Calculated properties

K2WSe4 [Fd-3m, #227]
functional: HSE06
calculated lowest direct bandgap: 3.07 eV

NaLaMgWO6 [C2/m]
functional: HSE06
E_f: -2.7 eV atom⁻¹

Cs2AgCuF6 [Fm-3m, #225]
functional: r2SCAN
magnetization: 0.00 T
ferromagnetic stabilization energy relative to the lowest competing magnetic order: -40.3 meV per magnetic atom

half-Heusler ThNiSn
functional: r2SCAN
magnetic moment: 0.0 μB/atom